{"compound": "MoTaNb₂", "space_group": "Fm3̄m", "method": "DFT-r2SCAN", "density of electronic states g(E) within roughly 0.2 eV on either side of the Fermi level [states/eV per atom]": 1.056, "average vF [10⁵ m/s]": 6.112}
{"compound": "Ga7AlTeSe7", "space_group": "P3m1", "system": "+1% uniaxial strain along [1-100]", "method": "rev-vdW-DF2", "ΔE vs. the undeformed cell [meV atom⁻¹]": 0.576, "uniaxial stress σ (positive in tension) [GPa]": 0.787}
{"compound": "GaIBr", "space_group": "C2/m", "method": "rVV10", "avg. NN distance (I) [Å]": 2.556, "avg. NN distance (Br) [Å]": 2.546}
{"compound": "Nb₃MnO₆", "space_group": "C2/m", "method": "r2SCAN+U", "electron band mass [m0]": 2.40}
{"compound": "Hf2FePdSb2", "space_group": "I-42d", "method": "r2SCAN shifted to the HSE06 gap", "long-wavelength refractive index": 4.05, "optical dielectric constant": 16.4, "refractive index at a wavelength of 589 nm": 5.78, "zero-frequency electronic birefringence Δn(0)": 0.005, "Δn at 589 nm": 0.167, "E_onset (direct absorption, α = 1/μm) [eV]": 1.88}
{"compound": "stillwellite-type barium borophosphate", "system": "(112̄0) surface plane, terminated by 2 O, with 2 O, Ba₂P₂, 2 O, B, O, 2 O and 2 O beneath, from the bulk band edges", "method": "DFT-HSE06", "surface ionization energy [eV]": 8.00}
{"compound": "C₁₈H₆Ag₂N₁₄", "space_group": "P2₁/c", "method": "r2SCAN+rVV10", "effective electron mass in the b direction [m0]": 6.4}
{"compound": "Hf₂MgK₂Se₆", "space_group": "C2/m", "method": "r2SCAN+rVV10", "avg. Bader vol. (K) [Å^3]": 21.7, "avg. Bader vol. (Mg) [Å^3]": 6.1, "avg. Bader vol. (Hf) [Å^3]": 13.2, "avg. Bader vol. (Se) [Å^3]": 36.4}